Calculated properties

GGA-PBEsol run on In3GaN3Sb in Amm2, orthorhombic finished: volume of the conventional unit cell = 294.6 Å³, number of formula units Z = 2, volume per atom = 18.42 Å³
GGA-PBEsol run on Zn3CdSn4As6Sb2 in P1 finished: unit cell volume = 435.8 Å³, number of formula units Z = 1